| Crystal | Symmetry | Theory | Result |
|---|---|---|---|
| monoclinic AlRbP₂S₇ | C2 | r2SCAN+rVV10 | Al quadrupolar coupling constant CQ (absolute value) 2.57 MHz; highest NQR transition frequency for Al 0.758 MHz; principal EFG component Vzz at the P site 3.22 ×10²¹ V/m²; electric field gradient asymmetry η at the phosphorus nucleus 0.18 |
| monoclinic Cu₂Na₂TeO₆ | C2/m | r2SCAN+U | Cu quadrupolar coupling constant CQ (absolute value) 79.4 MHz; highest NQR transition frequency for Cu 39.9 MHz; principal EFG component Vzz at the Te site 9.39 ×10²¹ V/m²; electric field gradient asymmetry η at the tellurium nucleus 0.68 |
| Mg4NiGa | C2/c | r2SCAN | Ga quadrupolar coupling constant CQ (absolute value) 14.1 MHz; highest NQR transition frequency for Ga 7.42 MHz |
| MgVO2 | Fd-3m | r2SCAN+U | V quadrupolar coupling constant CQ (absolute value) 0.314 MHz; highest NQR transition frequency for V 0.067 MHz; principal EFG component Vzz at the O site -0.31 ×10²¹ V/m²; electric field gradient asymmetry η at the oxygen nucleus 0.60; O quadrupolar coupling constant CQ (absolute value) 0.193 MHz; highest NQR transition frequency for O 0.055 MHz |
| orthorhombic GaCaGe | Pnma | r2SCAN | Ga quadrupolar coupling constant CQ (absolute value) 15.8 MHz; highest NQR transition frequency for Ga 8.68 MHz; principal EFG component Vzz at the Ge site 8.16 ×10²¹ V/m²; electric field gradient asymmetry η at the germanium nucleus 0.34; Ge quadrupolar coupling constant CQ (absolute value) 38.7 MHz; highest NQR transition frequency for Ge 6.38 MHz |
| monoclinic GaIn₂F₅ | C2/c | r2SCAN+rVV10 | Ga quadrupolar coupling constant CQ (absolute value) 28.2 MHz; highest NQR transition frequency for Ga 14.5 MHz |
| tetragonal Rh₉VTi₂ | P4/mmm | r2SCAN | V quadrupolar coupling constant CQ (absolute value) 0.156 MHz; highest NQR transition frequency for V 0.033 MHz |
| CsSrRhF6 | Imma | r2SCAN | Sr quadrupolar coupling constant CQ (absolute value) 60.4 MHz; highest NQR transition frequency for Sr 9.45 MHz; principal EFG component Vzz at the Rh site 11.1 ×10²¹ V/m²; electric field gradient asymmetry η at the rhodium nucleus 0.06 |
| tetragonal Pt₄NiLa₂Sb₃ | P-4m2 | r2SCAN | Ni quadrupolar coupling constant CQ (absolute value) 11.2 MHz; highest NQR transition frequency for Ni 5.66 MHz |
| hexagonal Al₃Cu₂Ca | P6/mmm | r2SCAN | Cu quadrupolar coupling constant CQ (absolute value) 4.81 MHz; highest NQR transition frequency for Cu 2.41 MHz; principal EFG component Vzz at the Al site -1.01 ×10²¹ V/m²; electric field gradient asymmetry η at the aluminum nucleus 0.40; Al quadrupolar coupling constant CQ (absolute value) 3.58 MHz; highest NQR transition frequency for Al 1.04 MHz |
| tetragonal Mo₂NbHf | P4/mmm | r2SCAN | Nb quadrupolar coupling constant CQ (absolute value) 1.23 MHz; highest NQR transition frequency for Nb 0.206 MHz; principal EFG component Vzz at the Mo site 0.59 ×10²¹ V/m²; electric field gradient asymmetry η at the molybdenum nucleus 0.00; Mo quadrupolar coupling constant CQ (absolute value) 0.315 MHz; highest NQR transition frequency for Mo 0.094 MHz |
| hexagonal LiNaBrCl | P6₃mc | r2SCAN+rVV10 | Li quadrupolar coupling constant CQ (absolute value) 0.103 MHz; highest NQR transition frequency for Li 0.051 MHz; principal EFG component Vzz at the Br site -4.36 ×10²¹ V/m²; electric field gradient asymmetry η at the bromine nucleus 0.00; Br quadrupolar coupling constant CQ (absolute value) 32.5 MHz; highest NQR transition frequency for Br 16.3 MHz |
| triclinic Zn₇Ni₂Ba₂ | P-1 | r2SCAN | Ni quadrupolar coupling constant CQ (absolute value) 8.24 MHz; highest NQR transition frequency for Ni 4.22 MHz |
| monoclinic V₂PuBaO₈ | C2/m | r2SCAN+U | V quadrupolar coupling constant CQ (absolute value) 3.15 MHz; highest NQR transition frequency for V 0.632 MHz |
| orthorhombic CH₅NTeZn | Pbca | r2SCAN+rVV10 | Zn quadrupolar coupling constant CQ (absolute value) 2.76 MHz; highest NQR transition frequency for Zn 0.788 MHz; principal EFG component Vzz at the C site 2.76 ×10²¹ V/m²; electric field gradient asymmetry η at the carbon nucleus 0.08; principal EFG component Vzz at the Te site -13.1 ×10²¹ V/m²; electric field gradient asymmetry η at the tellurium nucleus 0.18 |
| K2Cu2Cl7 | P-1 | r2SCAN+rVV10 | Cu quadrupolar coupling constant CQ (absolute value) 66.8 MHz; highest NQR transition frequency for Cu 33.4 MHz |
| orthorhombic CsH₂F | Pmmn | r2SCAN+rVV10 | H quadrupolar coupling constant CQ (absolute value) 0.222 MHz; highest NQR transition frequency for H 0.167 MHz; principal EFG component Vzz at the F site 0.92 ×10²¹ V/m²; electric field gradient asymmetry η at the fluorine nucleus 0.04 |
| orthorhombic MnBaO₂Cl | Cmcm | r2SCAN+U | Mn quadrupolar coupling constant CQ (absolute value) 87.3 MHz; highest NQR transition frequency for Mn 26.1 MHz; principal EFG component Vzz at the O site -3.14 ×10²¹ V/m²; electric field gradient asymmetry η at the oxygen nucleus 0.44; O quadrupolar coupling constant CQ (absolute value) 1.95 MHz; highest NQR transition frequency for O 0.564 MHz |
| tetragonal Al₂Co₃Mo | P4/mmm | r2SCAN | Al quadrupolar coupling constant CQ (absolute value) 0.384 MHz; highest NQR transition frequency for Al 0.115 MHz |
| MgScNpO6 | P-31c | r2SCAN | Sc quadrupolar coupling constant CQ (absolute value) 2.60 MHz; highest NQR transition frequency for Sc 0.557 MHz; principal EFG component Vzz at the Np site 20.7 ×10²¹ V/m²; electric field gradient asymmetry η at the neptunium nucleus 0.00; principal EFG component Vzz at the O site 3.55 ×10²¹ V/m²; electric field gradient asymmetry η at the oxygen nucleus 0.55 |
| tetragonal In₂La₂BaO₇ | P4₂/mnm | r2SCAN | La quadrupolar coupling constant CQ (absolute value) 45.4 MHz; highest NQR transition frequency for La 9.17 MHz; principal EFG component Vzz at the In site 4.40 ×10²¹ V/m²; electric field gradient asymmetry η at the indium nucleus 0.55; In quadrupolar coupling constant CQ (absolute value) 82.1 MHz; highest NQR transition frequency for In 13.3 MHz |
| tetragonal Ga₂Sr₅Ge | I4/mcm | r2SCAN | Ge quadrupolar coupling constant CQ (absolute value) 5.65 MHz; highest NQR transition frequency for Ge 0.942 MHz |
| orthorhombic ZnBaF₄ | Pnma | r2SCAN | Zn quadrupolar coupling constant CQ (absolute value) 12.3 MHz; highest NQR transition frequency for Zn 3.28 MHz |
| Hg2SBrCl | C2/m | r2SCAN+rVV10 | Br quadrupolar coupling constant CQ (absolute value) 316 MHz; highest NQR transition frequency for Br 158 MHz; principal EFG component Vzz at the Cl site 12.1 ×10²¹ V/m²; electric field gradient asymmetry η at the chlorine nucleus 0.27; Cl quadrupolar coupling constant CQ (absolute value) 23.8 MHz; highest NQR transition frequency for Cl 12.1 MHz |